r2SCAN+SOC predicts that hafnium zirconium molybdenum silicide (HfZr₃Mo₂Si₄) (space group Amm2) has a volume of the conventional unit cell of 339.6 Å³ and a number of formula units Z of 2.
PET-OMAD-S (machine-learned potential) gives Hg₃PI₃ (space group Pm) a volume of the conventional unit cell of 247.2 Å³ and a number of formula units Z of 1.
DFT (PBE) gives InBAs2 (space group R3m) a volume of the conventional unit cell (hexagonal axes) of 257.8 Å³, a number of atoms in the cell of 12 and a volume per atom of 21.48 Å³.
DFT (PBEsol) predicts that the V-Mo compound V₉Mo₂ (space group C2/m) has a volume of the conventional unit cell of 293.5 Å³ and a number of atoms in the cell of 22.
PET-OMat-S (machine-learned potential) gives Hf₂TiCN₂ (space group P-3m1) a volume of the conventional unit cell of 67.90 Å³, a number of atoms in the cell of 6 and a volume per atom of 11.32 Å³.
EAM (force field) predicts that Ta2Ti2Cu3 (space group P3m1) has a volume of the conventional unit cell of 106.1 Å³ and a number of atoms in the cell of 7.
r2SCAN+U gives Ra3Mn2O8 (space group R-3m) a volume of the conventional unit cell (hexagonal axes) of 649.7 Å³ and a number of formula units Z of 3.
DFT-LDA predicts that CrB-type YSi (space group Cmcm) has a volume of the conventional unit cell of 164.6 Å³ and a number of atoms in the cell of 8.
hybrid DFT (HSE06) gives KTlI2 (space group R-3m) a volume of the conventional unit cell (hexagonal axes) of 545.5 Å³, a number of atoms in the cell of 12 and a volume per atom of 45.46 Å³.
SevenNet-l3i5 (machine-learned potential) predicts that PbAgTeF (space group P4/nmm) has a volume of the conventional unit cell of 188.6 Å³ and a number of atoms in the cell of 8.
r2SCAN+SOC gives TaIr (space group P4/mmm) a volume of the conventional unit cell of 31.65 Å³, a number of atoms in the cell of 2 and a volume per atom of 15.82 Å³.
SevenNet-0 (machine-learned potential) gives lanthanum ruthenium silicide (LaRu₂Si₂) (space group I4/mmm) a volume of the conventional unit cell of 180.2 Å³ and a number of atoms in the cell of 10.